r2SCAN meta-GGA run on YZnIn in Imm2, no. 44 finished: energy above hull = 44 meV/atom, cohesive energy = 3.21 eV/atom, states at Fermi level = 0.46 per eV per atom, unenhanced Sommerfeld coefficient = 3.24 mJ/(mol K²), density = 6.56 g/cm³
r2SCAN meta-GGA run on CoAl3 in Cmcm, no. 63 finished: energy above hull = 39 meV/atom, cohesive energy = 4.20 eV/atom, states at Fermi level = 0.23 per eV per atom, unenhanced Sommerfeld coefficient = 2.16 mJ/(mol K²), density = 4.26 g/cm³
r2SCAN+rVV10 run on K2Pa2PuTe6 in C2/m, no. 12 finished: energy above hull = 29 meV/atom, cohesive energy = 4.35 eV/atom, states at Fermi level = 0.53 per eV per atom, unenhanced Sommerfeld coefficient = 13.6 mJ/(mol K²), density = 5.98 g/cm³, formation energy with spin-orbit coupling = -1.210 eV/atom
r2SCAN meta-GGA run on Zr5Au3B in P63/mcm, no. 193 finished: energy above hull = 0.0 meV/atom, cohesive energy = 5.61 eV/atom, states at Fermi level = 0.81 per eV per atom, unenhanced Sommerfeld coefficient = 17.19 mJ/(mol K²), density = 10.35 g/cm³, formation energy with spin-orbit coupling = -0.657 eV/atom
r2SCAN+rVV10 run on BaHfSe3 in C2221, no. 20 finished: energy above hull = 61 meV/atom, cohesive energy = 5.29 eV/atom, states at Fermi level = 0.015 per eV per atom, unenhanced Sommerfeld coefficient = 0.15 mJ/(mol K²), density = 6.56 g/cm³, formation energy with spin-orbit coupling = -1.881 eV/atom
r2SCAN meta-GGA run on Ca5LaMg4 in P4/mmm, no. 123 finished: energy above hull = 51 meV/atom, cohesive energy = 2.16 eV/atom, states at Fermi level = 0.84 per eV per atom, unenhanced Sommerfeld coefficient = 19.7 mJ/(mol K²), density = 2.17 g/cm³
r2SCAN meta-GGA run on MnRh5Zn4 in P4/mmm, no. 123 finished: energy above hull = 6 meV/atom, cohesive energy = 4.07 eV/atom, states at Fermi level = 0.54 per eV per atom, unenhanced Sommerfeld coefficient = 12.8 mJ/(mol K²), density = 10.3 g/cm³
r2SCAN meta-GGA run on Ca3Co4As4 in I-43m, no. 217 finished: energy above hull = 77 meV/atom, cohesive energy = 3.99 eV/atom, states at Fermi level = 0.34 per eV per atom, unenhanced Sommerfeld coefficient = 8.8 mJ/(mol K²), density = 5.70 g/cm³
r2SCAN meta-GGA run on V3C in Cmcm finished: energy above hull = 29 meV/atom, cohesive energy = 5.81 eV/atom, states at Fermi level = 0.46 per eV per atom, unenhanced Sommerfeld coefficient = 4.32 mJ/(mol K²), density = 6.38 g/cm³
r2SCAN+U run on Ca2Mn2O5 in Ima2 finished: energy above hull = 73 meV/atom, states at Fermi level = 0.23 per eV per atom, unenhanced Sommerfeld coefficient = 4.77 mJ/(mol K²), density = 4.08 g/cm³
r2SCAN meta-GGA run on BaMg2Zn4Al in R-3m, no. 166 finished: energy above hull = 130 meV/atom, cohesive energy = 1.96 eV/atom, states at Fermi level = 0.42 per eV per atom, unenhanced Sommerfeld coefficient = 7.92 mJ/(mol K²), density = 4.51 g/cm³
r2SCAN meta-GGA run on Ti4NbCo in C2/m, no. 12 finished: energy above hull = 92 meV/atom, cohesive energy = 5.03 eV/atom, states at Fermi level = 1.09 per eV per atom, unenhanced Sommerfeld coefficient = 15.42 mJ/(mol K²), density = 5.95 g/cm³
r2SCAN meta-GGA run on YScRhPt in P4mm finished: energy above hull = 104 meV/atom, cohesive energy = 5.93 eV/atom, states at Fermi level = 0.50 per eV per atom, unenhanced Sommerfeld coefficient = 4.68 mJ/(mol K²), density = 9.53 g/cm³, formation energy with spin-orbit coupling = -1.092 eV/atom
r2SCAN meta-GGA run on Ni8Si2As in C2/m finished: energy above hull = 49 meV/atom, cohesive energy = 4.83 eV/atom, states at Fermi level = 0.58 per eV per atom, unenhanced Sommerfeld coefficient = 15.0 mJ/(mol K²), density = 8.16 g/cm³
r2SCAN meta-GGA run on Sr3WN3 in P63/m, no. 176 finished: energy above hull = 39 meV/atom, cohesive energy = 4.94 eV/atom, states at Fermi level = 0.12 per eV per atom, unenhanced Sommerfeld coefficient = 1.96 mJ/(mol K²), density = 5.56 g/cm³, formation energy with spin-orbit coupling = -0.969 eV/atom
r2SCAN meta-GGA run on CaY2Cu6 in P6/mmm, no. 191 finished: energy above hull = 31 meV/atom, cohesive energy = 3.92 eV/atom, states at Fermi level = 0.55 per eV per atom, unenhanced Sommerfeld coefficient = 11.61 mJ/(mol K²), density = 5.97 g/cm³